First-principles data

DFT (r2SCAN) gives monoclinic AgZnAl2 [P2/m, No. 10] a CIE 1976 lightness of 89, a redness (a*) of 4, a CIELAB yellow-blue coordinate b* of 0.00 and a C* (CIELAB color) of 4.
DFT (r2SCAN) gives cubic Zn12Al17 [I-43m, No. 217] a CIE 1976 lightness of 96, a redness (a*) of 0.00, a CIELAB yellow-blue coordinate b* of 0.00 and a C* (CIELAB color) of 0.00.
DFT (r2SCAN) gives monoclinic RhPdGe2 [P21/m, No. 11] a CIE 1976 lightness of 77, a redness (a*) of -1, a CIELAB yellow-blue coordinate b* of 2 and a C* (CIELAB color) of 2.
DFT (r2SCAN) gives tetragonal Fe6IrPt [P4/mmm, No. 123] a CIE 1976 lightness of 79, a redness (a*) of 2, a CIELAB yellow-blue coordinate b* of 2 and a C* (CIELAB color) of 3.